First-principles data

| Compound | Symmetry | Theory | Result |
|---|---|---|---|
| magnesium iron hydride (Mg2FeH6) | No. 225 | PBEsol | unit-cell volume (36 atoms) 254.4 Å³ |
| SrAu2ZnSn | I-4m2 | r2SCAN | unit cell volume (10 atoms) 231.8 Å³ |
| sodium manganese chloride (NaMnCl4) | No. 14 | r2SCAN+U | unit cell volume (12 atoms) 289.2 Å³; volume per atom 24.10 Å³ |
| Sb4Al3PAs6 | No. 160 | PBEsol | conventional cell volume (hexagonal axes, 42 atoms) 1174 Å³ |